First-principles data

With r2SCAN+rVV10, we obtain for a-As48Se52 (at.%) (remark: a learned potential made the glass) a ⟨Z*⟩ of As of 1.30 e and a ⟨Z*⟩ of Se of -1.20 e.

Calculations on a-Si0.7Mg0.3O1.02N0.46 with r2SCAN+rVV10 (remark: a learned potential made the glass) yield a ⟨Z*⟩ of Mg of 2.07 e, a ⟨Z*⟩ of N of -2.13 e, a ⟨Z*⟩ of O of -1.82 e and a ⟨Z*⟩ of Si of 3.14 e.

Calculations on a-(HfO2)0.877(Sc2O3)0.07(MgO)0.053 with r2SCAN+rVV10 (remark: a learned potential made the glass) yield a ⟨Z*⟩ of Hf of 4.97 e, a ⟨Z*⟩ of Mg of 2.23 e, a ⟨Z*⟩ of O of -2.49 e and a ⟨Z*⟩ of Sc of 3.83 e.

Calculations on a-(HfO2)0.753(Al2O3)0.124(TiO2)0.124 with r2SCAN+rVV10 (remark: a learned potential made the glass) yield a ⟨Z*⟩ of Al of 3.08 e, a ⟨Z*⟩ of Hf of 4.96 e, a ⟨Z*⟩ of O of -2.38 e and a ⟨Z*⟩ of Ti of 4.57 e.

Calculations on amorphous Al69Si26B5 oxide with r2SCAN+rVV10 (remark: a learned potential made the glass) yield a ⟨Z*⟩ of Al of 2.75 e, a ⟨Z*⟩ of B of 2.22 e, a ⟨Z*⟩ of O of -1.73 e and a ⟨Z*⟩ of Si of 3.15 e.

Calculations on a-SiO2–TiO2 (86 mol% SiO2, 14 mol% TiO2) with r2SCAN+rVV10 (remark: a learned potential made the glass; the cells have voids) yield a ⟨Z*⟩ of O of -1.71 e, a ⟨Z*⟩ of Si of 3.35 e and a ⟨Z*⟩ of Ti of 3.69 e.

Calculations on a-In2O3–ZnO (75.4 mol% In2O3, 24.6 mol% ZnO) with r2SCAN+rVV10 (remark: a learned potential made the glass) yield a ⟨Z*⟩ of In of 3.27 e, a ⟨Z*⟩ of O of -2.18 e and a ⟨Z*⟩ of Zn of 2.15 e.

With r2SCAN+rVV10, we obtain for a-(ZrO2)0.919(Ta2O5)0.049(La2O3)0.032 (remark: a learned potential made the glass) a ⟨Z*⟩ of La of 4.42 e, a ⟨Z*⟩ of O of -2.59 e, a ⟨Z*⟩ of Ta of 5.91 e and a ⟨Z*⟩ of Zr of 5.18 e.

Calculations on amorphous B51H28N21 at 2.017 g/cm³ with r2SCAN+rVV10 (remark: a learned potential made the glass) yield a ⟨Z*⟩ of B of 0.86 e, a ⟨Z*⟩ of H of -0.06 e and a ⟨Z*⟩ of N of -2.05 e.

With r2SCAN+rVV10, we obtain for amorphous Hf85Al15 oxide (remark: a learned potential made the glass) a ⟨Z*⟩ of Al of 3.02 e, a ⟨Z*⟩ of Hf of 4.93 e and a ⟨Z*⟩ of O of -2.40 e.